Calculated properties

crystal; symmetry; functional; result
Ag6P2TeS7; Pm, #6; PET-OMat-S (machine-learned potential); unit-cell volume (16 atoms) 364.4 Å³
Na3SiH7; P4/mbm; PET-MAD-S 1.6 (machine-learned potential); unit-cell volume (Z = 2) 229.3 Å³